We ran r²SCAN+rVV10 on Rb2NbI4Br2 (C2/m) and found that its energy above hull is 0.0 meV/atom, its cohesive energy is 3.17 eV/atom, its density is 4.57 g/cm³ and its formation energy with spin-orbit coupling is -1.246 eV/atom.
We ran r²SCAN+U+rVV10 on Cl<sub>6</sub>Co<sub>2</sub>Sr (C2/c) and found that its energy above hull is 89 meV/atom and its density is 3.00 g/cm³.
When BiFO<sub>3</sub>S (P2<sub>1</sub>/m) is calculated with r²SCAN, the energy above hull is 105 meV/atom, the cohesive energy is 3.99 eV/atom, the density is 4.91 g/cm³ and the formation energy with spin-orbit coupling is -1.452 eV/atom.
When C<sub>12</sub>H<sub>32</sub>O<sub>22</sub>Yb<sub>2</sub> (P-1) is calculated with r²SCAN+rVV10, the energy above hull is 57 meV/atom, the cohesive energy is 4.52 eV/atom, the density is 2.53 g/cm³ and the formation energy with spin-orbit coupling is -1.072 eV/atom.
When AgBr<sub>2</sub>Cl<sub>2</sub>Tl<sub>2</sub> (Pmm2) is calculated with r²SCAN+rVV10, the energy above hull is 78 meV/atom, the cohesive energy is 2.71 eV/atom, the density is 5.56 g/cm³ and the formation energy with spin-orbit coupling is -0.740 eV/atom.
When AmKMo<sub>2</sub>O<sub>8</sub> (C2/c) is calculated with r²SCAN, the energy above hull is 12 meV/atom, the cohesive energy is 5.58 eV/atom, the density is 6.05 g/cm³ and the formation energy with spin-orbit coupling is -2.501 eV/atom.
We ran r²SCAN+U on BaCoF<sub>7</sub>Mg (P2<sub>1</sub>/c) and found that its energy above hull is 11 meV/atom and its density is 4.56 g/cm³.
We ran r²SCAN+rVV10 on potassium tetrathiophosphate (K<sub>3</sub>PS<sub>4</sub>) (Pnma) and found that its energy above hull is 0.0 meV/atom, its cohesive energy is 3.52 eV/atom and its density is 2.18 g/cm³.
We ran r²SCAN+rVV10 on Cs<sub>3</sub>Ho<sub>2</sub>LaSe<sub>6</sub> (C2/m) (remark: 4f levels left out) and found that its energy above hull is 9 meV/atom and its density is 5.64 g/cm³.
When MoS<sub>2</sub>Se<sub>4</sub>V<sub>2</sub> (P3m1) is calculated with r²SCAN+rVV10, the energy above hull is 35 meV/atom, the cohesive energy is 4.52 eV/atom and the density is 5.27 g/cm³.
We ran r²SCAN on F<sub>8</sub>HgK<sub>6</sub> (R-3) and found that its energy above hull is 36 meV/atom, its cohesive energy is 3.49 eV/atom, its density is 3.63 g/cm³ and its formation energy with spin-orbit coupling is -2.647 eV/atom.
When PbFe2F8 (I-42m) is calculated with r²SCAN+U, the energy above hull is 30 meV/atom, the density is 5.27 g/cm³ and the formation energy with spin-orbit coupling is -2.565 eV/atom.
When Ag<sub>3</sub>ClO<sub>4</sub>S (P-43m) is calculated with r²SCAN, the energy above hull is 34 meV/atom, the cohesive energy is 3.57 eV/atom and the density is 5.40 g/cm³.
When AgS<sub>4</sub>YZr (Imma) is calculated with r²SCAN, the energy above hull is 0.0 meV/atom, the cohesive energy is 5.18 eV/atom and the density is 4.17 g/cm³.
We ran r²SCAN+rVV10 on CuK<sub>4</sub>O<sub>2</sub>RbSe (P4/mmm) and found that its energy above hull is 0.0 meV/atom, its cohesive energy is 3.14 eV/atom and its density is 2.81 g/cm³.
We ran r²SCAN on Sr11Re4O24 (I41/a) and found that its energy above hull is 0.0 meV/atom, its cohesive energy is 5.73 eV/atom, its density is 6.31 g/cm³ and its formation energy with spin-orbit coupling is -2.697 eV/atom.